Calculated properties

Formula, Symmetry, Theory, Result
FeNi4, I4/m, DFT-PBEsol, cell volume 105.4 Å³; number of atoms in the cell 10
CsLiBrCl, P4/nmm, PET-OMat-S (machine-learned potential), cell volume 259.1 Å³; number of formula units Z 2
SnSSe, Cc, PET-MAD-S 1.6 (machine-learned potential), cell volume (Z = 4) 358.5 Å³
Zr2N2O, I4/mmm, DFT-PBEsol, cell volume (Z = 2) 175.6 Å³
Mg2Hf4CN, P-3m1, rev-vdW-DF2, cell volume (8 atoms) 142.0 Å³
V6PdPt, Pm-3, DFT-r2SCAN, cell volume 109.7 Å³; number of formula units Z 1
Na2HgSnSSe3, Cm, DFT-PBEsol, cell volume (Z = 2) 426.9 Å³
Ta5In3, Cmmm, PET-OMat-S (machine-learned potential), cell volume (16 atoms) 308.7 Å³
AlHfBO5, C2/m, DFT-r2SCAN, cell volume 308.8 Å³; number of formula units Z 4
Si2GeO6, Cm, DFT-PBEsol, cell volume (Z = 2) 157.3 Å³; volume per atom 8.741 Å³
GdCoP2, P4/nmm, DFT-r2SCAN, cell volume (Z = 2) 133.6 Å³
xenon, Im-3m, r2SCAN+rVV10, cell volume (2 atoms) 117.6 Å³
ordered W4.75Mo0.25Si, P4/mmm, DFT-r2SCAN, cell volume 366.5 Å³; number of atoms in the cell 24
Ba2MgP2, Cmc21, PET-MAD-S 1.6 (machine-learned potential), cell volume 612.3 Å³; number of atoms in the cell 20; volume per atom 30.61 Å³
TiZr2SiO8, C2/m, DFT-PBE, cell volume 268.2 Å³; number of atoms in the cell 24; volume per atom 11.18 Å³
c-elemental silicon, -, r2SCANh, cell volume 160.9 Å³; number of atoms in the cell 8
BaSrTi2O6, Amm2, DFT-PBE, cell volume (20 atoms) 258.1 Å³; volume per atom 12.90 Å³
CdZnB4S8, P-4, DFT-r2SCAN, cell volume (14 atoms) 230.4 Å³; volume per atom 16.46 Å³
Pb2ZnSnSe4, P2/m, DFT-r2SCAN, cell volume 208.8 Å³; number of formula units Z 1
La8Y2Sb2SeS3, C2/m, DFT-PBEsol, cell volume 926.5 Å³; number of atoms in the cell 32; volume per atom 28.95 Å³
MgZn2-type ScFe2, -, optB88-vdW, cell volume (12 atoms) 164.6 Å³
Hf2Zr4FeSn2, Amm2, PET-OMat-S (machine-learned potential), cell volume (Z = 2) 381.8 Å³
PbSi3, P-4m2, DFT-PBEsol, cell volume (4 atoms) 96.53 Å³; volume per atom 24.13 Å³
CaLaAgSeS2, Pnma, DFT-r2SCAN, cell volume 572.9 Å³; number of atoms in the cell 24
calcium scandium oxide, Fd-3m, DFT-PBEsol, cell volume (Z = 8) 734.2 Å³
DySmFe17, R3m, DFT-PBE, "cell volume (hexagonal axes, 57 atoms) 772.4 Å³"
GdCo4Ni, Cmmm, MACE-MPA-0 (machine-learned potential), cell volume 167.0 Å³; number of formula units Z 2; volume per atom 13.91 Å³
Ca3Bi2, P-3m1, r2SCANh, cell volume 178.6 Å³; number of atoms in the cell 5; volume per atom 35.73 Å³
Li4WO5, C2/m, r2SCAN+U, cell volume 695.2 Å³; number of atoms in the cell 80; volume per atom 8.690 Å³
HfZr3Mo2Ge4, Amm2, DFT-r2SCAN, cell volume (20 atoms) 354.4 Å³
Ca2PdIn8, P4/mmm, DFT-r2SCAN, cell volume (11 atoms) 268.6 Å³
W4AuSnC2, P-6m2, r2SCAN+SOC, cell volume (Z = 1) 114.9 Å³